First-principles data

1. RbNaPuS3 [P21/m]: r2SCAN+rVV10 number of electrons in occupied 4p states per Rb atom 6.0, VBM-referenced center of mass of the occupied Rb 4p partial DOS -10.39 eV, number of electrons in occupied 6d states per Pu atom 2.4, number of electrons in occupied 5f states per Pu atom 5.0, VBM-referenced center of mass of the occupied Pu 5f partial DOS -1.28 eV, number of electrons in occupied 3p states per S atom 4.7
2. P63mc AlN(10-10) on Fm-3m NbN(100): r2SCAN+rVV10 (remark: an idealized interface; this method failed its lab check) clamped-ion inverse interface capacitance -1.1 m²/F, ΔEOT (frozen ions) -0.4 Å